First-principles data

DFT-r2SCAN predicts that La2Cu3AuGa4 (space group P-4m2) has a conventional cell volume of 189.3 Å³, a number of formula units Z of 1 and a volume per atom of 18.93 Å³.